Simulation summary

We ran r2SCAN with HSE06 band edges on a nitrogen substitutional on oxygen in CaIrO3-type magnesium metagermanate (site 8f at 0 0.37 0.56) and found that its trap level E_t − E_v (0/-) is 2.72 eV and its trap depth E_c − E_t (0/-) is 2.01 eV. When orthorhombic SnB5O7F3 in Cmc21, no. 36 is calculated with r2SCAN meta-GGA, the electron DOS effective mass is 10 mₑ, the effective DOS N_c (T = 300 K) is 8.3e+20 cm⁻³, the CB1–CB2 separation is 0.00 eV, the m_h* is 2.5 mₑ, the valence-band density-of-states effective mass is 3.8 mₑ and the VB effective density of states at room temperature is 1.9e+20 cm⁻³. When p-type carriers in monoclinic BaAsS2 in P21/c, no. 14 is calculated with HSE06 + spin-orbit coupling, the S (600 K, doping 1e+18 cm⁻³) is 702 uV/K, the S (600 K, doping 1e+19 cm⁻³) is 503 uV/K, the S (600 K, doping 1e+20 cm⁻³) is 305 uV/K and the S (600 K, doping 1e+21 cm⁻³) is 104 uV/K. We ran r2SCAN+U shifted to the HSE06 gap on triclinic NaCrHf2F11 in P-1, no. 2 and found that its refractive index (589 nm, 42° from c) is 1.46, its refractive index at 589 nm for light polarized at 21° to b is 1.48 and its refractive index at 589 nm for light polarized almost perpendicular to the bc plane is 1.48. We ran r2SCAN meta-GGA on tetragonal Ba2CaIn2O6 in I4/mmm, no. 139 and found that its bulk modulus B_0 is 108 GPa. When Ta2NiPtSi2 in P-4m2 is calculated with SCAN (remark: doubtful: it includes the strain energy of another functional's geometry), the E_mix (ref. TaPtSi and TaNiSi, both F-43m) is -13.83 meV per atom. When tetragonal Y5Cd4Al in P4/mmm, no. 123 is calculated with r2SCAN meta-GGA, the shear modulus is 34 GPa and the Young's modulus is 86 GPa. We ran r2SCAN meta-GGA on monoclinic Fe2Co5 in C2/m, no. 12 and found that its shear modulus is 112 GPa and its Young's modulus is 284 GPa. When TlCdZrF7 in Cmcm is calculated with HSE06 hybrid DFT, the high-frequency dielectric constant ε_∞ is 2.47, the n is 1.57, the birefringence Δn is 0.017, the normal-incidence reflectance below the band gap is 0.049 and the electronic polarizability α_e is 12.6 Å³ per formula unit. When La2InTe in Cmcm is calculated with r2SCAN+rVV10 (remark: metallic, and in good metals electrons carry most of the heat), the B/G ratio is 1.96, the longitudinal elastic wave velocity (v_l) is 3.80 km/s, the shear wave velocity is 2.09 km/s, the Debye sound velocity v_D is 2.33 km/s, the Debye temperature is 216 K and the minimum lattice thermal conductivity is 0.43 W m⁻¹ K⁻¹. We ran HSE06 hybrid DFT on cubic cadmium selenide (110) with a cubic gallium antimonide (110) overlayer, lattice match 2 (remark: this method missed its lab check) and found that its valence-band edge of GaSb above that of CdSe is 1.53 eV and its conduction-band edge of GaSb above that of CdSe is 0.79 eV. When VFe4Pd in F-43m is calculated with r2SCAN meta-GGA, the magnetic polarization J is 1.23 T and the spin polarization at E_F is -51 %.